DFT results

[r2SCAN] Pd2AgSn6 [C2/m, no. 12]: unit-cell volume (18 atoms) = 413.6 Å³
[r2SCAN+rVV10] RbNaSiS3 [P-1, no. 2]: conventional cell volume = 306.6 Å³, number of atoms in the cell = 12, volume per atom = 25.55 Å³
[PET-OMat-S (machine-learned potential)] Sr4SbCl5 [Immm, no. 71]: volume of the unit cell = 668.9 Å³, number of atoms in the cell = 20
[CHGNet 0.3.0 (machine-learned potential)] rutile SnO2 [P42/mnm]: unit cell volume (6 atoms) = 75.56 Å³
[HSE06] FeCo2Ga [Fm-3m]: unit cell volume (16 atoms) = 191.6 Å³
[r2SCAN] Sr2BN2I [R-3m, no. 166]: conventional cell volume (hexagonal axes) = 423.0 Å³, number of formula units Z = 3, volume per atom = 23.50 Å³
[PBEsol] Pd2PtFe5 [Cmmm, no. 65]: volume of the unit cell (Z = 2) = 206.7 Å³
[PBEsol] NiWO4 [P2/c]: unit-cell volume = 124.7 Å³, number of atoms in the cell = 12
[PET-MAD-S 1.6 (machine-learned potential)] MgCdZn5O7 [R3m, no. 160]: cell volume V (hexagonal axes, 42 atoms) = 518.7 Å³
[SCAN] cubic HfO2: volume of the unit cell = 128.0 Å³, number of formula units Z = 4
[PBEsol] Sr3BiO [Pm-3m, no. 221]: cell volume V (5 atoms) = 134.6 Å³, volume per atom = 26.92 Å³
[r2SCAN] LiRuGa2 [Fm-3m, no. 225]: cell volume = 216.2 Å³, number of formula units Z = 4, volume per atom = 13.51 Å³
[PET-MAD-S 1.6 (machine-learned potential)] PbCaHf2O6 [P4/mmm, no. 123]: unit cell volume (Z = 1) = 138.2 Å³, volume per atom = 13.82 Å³
[PBEsol] Nb4Ru5Ag [C2/m, no. 12]: volume of the conventional unit cell (Z = 2) = 308.7 Å³
[r2SCAN] Zr5Ru4In [P4/mmm]: unit cell volume = 183.1 Å³, number of atoms in the cell = 10
[PBEsol] Li3WCl6 [Fm-3m, no. 225]: cell volume V (40 atoms) = 877.7 Å³, volume per atom = 21.94 Å³
[HSE06+D3(BJ)] MoTaS2Se2 [P-6m2, no. 187]: unit cell volume = 111.0 Å³, number of atoms in the cell = 6, volume per atom = 18.51 Å³
[PBEsol] W5Mo4Fe [P4/mmm, no. 123]: unit-cell volume (Z = 1) = 150.9 Å³
[PBEsol] stannite-type Cu2CdSnSe4: unit cell volume (Z = 2) = 384.8 Å³
[HSE06+D3(BJ)] GaCl [Cmcm, no. 63] (remark: doubtful: it relaxed to a cell whose proportions differ from the given one's by over 8%): cell volume V (8 atoms) = 199.5 Å³
[PBEsol] Hf2Zr2TiN5 [R-3m]: unit cell volume (hexagonal axes) = 334.6 Å³, number of formula units Z = 3
[HSEsol] NaAgSnSe2 [P4/nmm, no. 129]: unit-cell volume (10 atoms) = 233.5 Å³, volume per atom = 23.35 Å³
[PBEsol] AuIn2Sn [R-3m, no. 166]: unit cell volume (hexagonal axes) = 611.0 Å³, number of atoms in the cell = 24
[r2SCAN] Ir5Tl [Cmmm, no. 65]: volume of the conventional unit cell = 184.8 Å³, number of formula units Z = 2